First-principles data

compound  symmetry  case  method  density of states within about 0.2 eV of the Fermi energy [states/eV per atom]  half-trace of the in-plane stress tensor (compression negative) [GPa]
PtPdSi₂  P2₁/m  +3.6% biaxial strain in the (010) plane, other dimensions held  DFT (r2SCAN)  0.264  11.44